Simulation summary

Crystal & Symmetry & Method & Result \\
\hline
CdSb$_2$ & #33 & PBEsol & conventional cell volume (12 atoms) 420.5 Å³; volume per atom 35.04 Å³ \\
Sn$_2$Pb$_3$Si$_3$ & #35 & PBEsol & unit cell volume (16 atoms) 489.2 Å³; volume per atom 30.58 Å³ \\
HfWGeSi$_3$ & #99 & HSE06 & unit cell volume 90.04 Å³; number of atoms in the cell 6; volume per atom 15.01 Å³ \\
erbium oxide fluoride & #166 & MACE-MPA-0+D3(BJ) (machine-learned potential) & unit cell volume (hexagonal axes, Z = 6) 232.3 Å³ \\